DFT results

r2SCAN run on Sc2HfCo9 in R-3m finished: DOS at E_F with SOC = 1.13 per eV per atom, cohesive energy including spin-orbit coupling = 4.83 eV/atom
r2SCAN run on double perovskite Ba₂CaOsO₆ finished: DOS at E_F with SOC = 0.47 per eV per atom
r2SCAN run on MnPd₆Au₂ in C2/m, No. 12 finished: DOS at E_F with SOC = 0.66 per eV per atom
r2SCAN run on TiTa3Mo2 in P4/mmm finished: DOS at E_F with SOC = 1.02 per eV per atom
r2SCAN run on Hf₂NbGe₂ in P4/mbm, No. 127 finished: DOS at E_F with SOC = 0.37 per eV per atom
r2SCAN run on HfMn₆GaGe₅ in P6mm, No. 183 finished: DOS at E_F with SOC = 0.31 per eV per atom
r2SCAN run on LaNiHf₂N₄ in Cmcm, No. 63 finished: DOS at E_F with SOC = 0.24 per eV per atom, cohesive energy including spin-orbit coupling = 6.47 eV/atom
r2SCAN run on Sr₈NiAu₂ in C2/m, No. 12 finished: DOS at E_F with SOC = 0.66 per eV per atom
r2SCAN run on Pu2HfH6 in Immm finished: DOS at E_F with SOC = 0.33 per eV per atom
r2SCAN run on Zr₂NiPt in P2₁/m, No. 11 finished: DOS at E_F with SOC = 0.44 per eV per atom, cohesive energy including spin-orbit coupling = 6.05 eV/atom
r2SCAN+rVV10 run on La₆As₃TeSe₂ in C2/m, No. 12 finished: DOS at E_F with SOC = 0.41 per eV per atom
r2SCAN run on Rb₃Ag₂HgF₉ in P3̄m1, No. 164 finished: DOS at E_F with SOC = 0.11 per eV per atom
r2SCAN run on Zr₂GaBi₃ in P4̄m2, No. 115 finished: DOS at E_F with SOC = 0.32 per eV per atom
r2SCAN run on WFeNi14 in P4/mmm finished: DOS at E_F with SOC = 1.07 per eV per atom, cohesive energy including spin-orbit coupling = 4.77 eV/atom
r2SCAN run on Y₂Sc₅Ir₃ in Cmc2₁, No. 36 finished: DOS at E_F with SOC = 1.02 per eV per atom, cohesive energy including spin-orbit coupling = 5.49 eV/atom
r2SCAN run on MoPt₁₂Cu₃ in P4/mmm, No. 123 finished: DOS at E_F with SOC = 0.82 per eV per atom
r2SCAN run on TaW₅Mo₄ in P4/mmm, No. 123 finished: DOS at E_F with SOC = 0.44 per eV per atom
r2SCAN run on Ca₃Au₉In₂ in Immm, No. 71 finished: DOS at E_F with SOC = 0.30 per eV per atom
r2SCAN run on La₂Cu₄Sn₃Ge in P4̄m2, No. 115 finished: DOS at E_F with SOC = 0.35 per eV per atom
r2SCAN run on Y2RhIr3Ge4 in P-4m2 finished: DOS at E_F with SOC = 0.49 per eV per atom
r2SCAN run on Ti3TaN2 in Cmcm finished: DOS at E_F with SOC = 0.41 per eV per atom, cohesive energy including spin-orbit coupling = 6.51 eV/atom
r2SCAN run on Ba₈Ni₂Au in C2/m, No. 12 finished: DOS at E_F with SOC = 0.72 per eV per atom
r2SCAN+rVV10 run on AuAsTe₂ in P4/mmm, No. 123 finished: DOS at E_F with SOC = 0.46 per eV per atom
r2SCAN run on Zr₃IrPt₂Al₃ in P6̄2m, No. 189 finished: DOS at E_F with SOC = 0.52 per eV per atom, cohesive energy including spin-orbit coupling = 6.03 eV/atom
r2SCAN+rVV10 run on Co₃AuSb₁₂ in R3̄, No. 148 finished: DOS at E_F with SOC = 0.44 per eV per atom
r2SCAN run on LiLa₂Ir₄Ge₃ in P4̄m2, No. 115 finished: DOS at E_F with SOC = 0.48 per eV per atom
r2SCAN run on Sr2CaPt7B2 in R-3m finished: DOS at E_F with SOC = 0.19 per eV per atom
r2SCAN+rVV10 run on La₈GeTe₄S₃ in R3̄m, No. 166 finished: DOS at E_F with SOC = 0.47 per eV per atom
r2SCAN run on CaMg₂Au₄Al in R3̄m, No. 166 finished: DOS at E_F with SOC = 0.34 per eV per atom
r2SCAN run on Rh₂AuZn₈ in C2/m, No. 12 finished: DOS at E_F with SOC = 0.22 per eV per atom
r2SCAN run on TiTaMn in I4mm finished: DOS at E_F with SOC = 0.87 per eV per atom, cohesive energy including spin-orbit coupling = 5.19 eV/atom
r2SCAN run on FePt₄ZnGa₂ in P4/mmm, No. 123 finished: DOS at E_F with SOC = 0.28 per eV per atom